[SG4] tetragonal CsClF (space group I4/mmm): min. optical phonon freq. at Γ (imag. as negative) = 36.38 cm⁻¹